Q: What does r²SCAN give for the (112) surface plane of Sc2ZrWOs4 in P4/mmm?
A: The surface energy σ is 2.67 J m⁻².

Task: estimate the HSE06 result for a substitutionally disordered alloy of ZnGe0.75Sn0.25P2 in I-42d.
Answer: calculated SOC-corrected band gap 1.87 eV, calculated direct band gap 2.05 eV and calculated band-gap bowing 0.14 eV

Task: estimate the r2SCAN+rVV10 result for the (01-12) surface of Dy2O3 in P-3m1.
Answer: surface energy σ 1.47 J m⁻²

Q: What does HSE06 give for hole-type charge carriers in PrRhGe3 in I4mm?
A: The Seebeck coefficient S at T = 900 K and doping concentration 1e+18 cm⁻³ is 0 μV/K, the Seebeck coefficient S at T = 900 K and doping concentration 1e+19 cm⁻³ is 0 μV/K, the Seebeck coefficient S at T = 900 K and doping concentration 1e+20 cm⁻³ is 0 μV/K and the Seebeck coefficient S at T = 900 K and doping concentration 1e+21 cm⁻³ is 1 μV/K.

Task: estimate the r2SCAN with HSE06 band edges result for the point defect Ag_In in silver indium disulfide in Pna21 (in the growth regime where the defect forms most readily).
Answer: formation energy in the -1 charge state with the Fermi level at the valence band maximum 1.89 eV and formation energy in the -2 charge state with the Fermi level at the valence band maximum 3.23 eV

Q: What does HSE06 give for the point defect P_Zn in NaZnP in P4/nmm (remark: further charges may be stable)?
A: The E(+3/+2) - E_VBM is 0.42 eV, the E_CBM - E(+3/+2) is 1.34 eV, the E(+2/+1) - E_VBM is 0.45 eV, the E_CBM - E(+2/+1) is 1.32 eV, the E(+1/-1) - E_VBM is 0.58 eV and the E_CBM - E(+1/-1) is 1.19 eV.

Task: estimate the r²SCAN result for Gd4GeO8 in Pnma.
Answer: avg. Bader vol. (Gd) 14.8 Å^3, avg. Bader vol. (Ge) 8.3 Å^3 and avg. Bader vol. (O) 14.5 Å^3

Task: estimate the GGA-PBEsol result for wurtzite-kesterite CZSiS ((001)-plane biaxial strain: -0.75%) (remark: without LO-TO splitting).
Answer: highest phonon wavenumber at q = 0 (without LO–TO splitting) 511 cm⁻¹